Task: estimate the r²SCAN result for K3Ca2Cu2 in P-6m2.
Answer: unit cell volume 304.9 Å³ and number of atoms in the cell 7

Q: What does HSE give for Zn2SiSe4 in I-42m?
A: The unit-cell volume (14 atoms) is 340.5 Å³.

Q: What does PET-OMAD-S (machine-learned potential) give for Nb4Pd in Fmmm?
A: The unit cell volume is 338.0 Å³ and the number of atoms in the cell is 20.

Q: What does TM give for TaV2N3 in R32?
A: The volume of the conventional unit cell (hexagonal axes) is 168.7 Å³ and the number of atoms in the cell is 18.

Task: estimate the GGA-PBE result for Sr2ZrSnO6 in P4/mmm.
Answer: cell volume V 141.3 Å³ and number of formula units Z 1

Q: What does r²SCAN give for Cu4Au5Zn in P4/mmm?
A: The unit cell volume is 147.3 Å³ and the number of atoms in the cell is 10.

Task: estimate the HISS result for YInSe2 in R3m.
Answer: unit cell volume (hexagonal axes) 346.2 Å³, number of formula units Z 3 and volume per atom 28.85 Å³

Task: estimate the r²SCAN+rVV10 result for PtHfIrO6 in P2_1/c.
Answer: unit-cell volume 782.6 Å³ and number of formula units Z 8

Task: estimate the HSE result for ZnSnN2 (zinc tin nitride) in P-4m2.
Answer: unit-cell volume (4 atoms) 53.72 Å³

Task: estimate the DFT-LDA result for Hg3SSeTe in Cm.
Answer: volume of the unit cell (12 atoms) 344.7 Å³

Q: What does GGA-PBEsol give for SrZn4S5 in R-3m?
A: The cell volume (hexagonal axes, 30 atoms) is 530.5 Å³.

Q: What does r²SCAN give for Cs4Ag2F11 in P4mm?
A: The cell volume V is 366.5 Å³ and the number of atoms in the cell is 17.

Q: What does GGA-PBE give for Ac2Pt2Bi in P4/mbm?
A: The conventional cell volume (10 atoms) is 279.9 Å³.

Task: estimate the GGA-PBEsol result for Ge3SSeTe in P3m1.
Answer: cell volume (Z = 1) 134.2 Å³

Task: estimate the PET-OMAD-S (machine-learned potential) result for SrSiVBiO8 in P3.
Answer: cell volume 158.4 Å³ and number of atoms in the cell 12

Q: What does GGA-PBE give for beta-tin nitride?
A: The conventional cell volume (Z = 2) is 240.2 Å³.

Q: What does GGA-PBEsol give for MoWAl6 in C2/m?
A: The unit cell volume is 239.0 Å³ and the number of formula units Z is 2.

Task: estimate the r²SCAN result for BaZr4(AsO4)6 in R-3.
Answer: unit cell volume (hexagonal axes, 105 atoms) 1707 Å³

Task: estimate the GGA-PBEsol result for MgYPdSi2 in F222.
Answer: cell volume 348.9 Å³, number of formula units Z 4 and volume per atom 17.44 Å³

Q: What does HSE give for CuAuS in Cmme?
A: The cell volume V (Z = 4) is 272.3 Å³.

Task: estimate the PW91 result for ordered In0.5Ga0.5N in P3m1.
Answer: unit cell volume 55.25 Å³ and number of atoms in the cell 4

Task: estimate the r²SCAN+rVV10 result for Cs2LiYbAt6 in Fm-3m.
Answer: cell volume V 1793 Å³ and number of atoms in the cell 40

Q: What does CHGNet 0.3.0+D3(BJ) (machine-learned potential) give for In4Se3S in R3m?
A: The unit cell volume (hexagonal axes) is 678.6 Å³ and the number of formula units Z is 3.

Task: estimate the r²SCAN+rVV10 result for Bi3SbS2Se4 in Cm.
Answer: volume of the unit cell (Z = 2) 552.5 Å³

Task: estimate the rVV10 result for C12H12Br4CuN2 in P-1.
Answer: unit-cell volume (Z = 1) 378.5 Å³

Q: What does AM05 give for Pb5STe4 in I4/mmm?
A: The unit-cell volume is 655.2 Å³, the number of formula units Z is 2 and the volume per atom is 32.76 Å³.

Q: What does r²SCAN give for Y4S5 in I4/m?
A: The unit cell volume (Z = 2) is 418.1 Å³.

Task: estimate the DFT-LDA result for NaClF6 in R-3 (remark: doubtful: it relaxed to a cell whose proportions differ from the given one's by over 8%).
Answer: unit-cell volume (hexagonal axes, 24 atoms) 268.4 Å³

Q: What does rev-vdW-DF2 give for MoAg in Pmma?
A: The conventional cell volume (4 atoms) is 65.69 Å³.

Q: What does GGA-PBEsol give for RuPt2Ni2Co5 in P4mm?
A: The volume of the unit cell is 118.5 Å³ and the number of atoms in the cell is 10.

Task: estimate the HSE result for CuAl3P2S2 in P-4m2.
Answer: unit-cell volume 156.7 Å³, number of formula units Z 1 and volume per atom 19.59 Å³

Task: estimate the MS-B86bl result for MgZr2Cu in P4mm.
Answer: unit cell volume 80.31 Å³ and number of formula units Z 1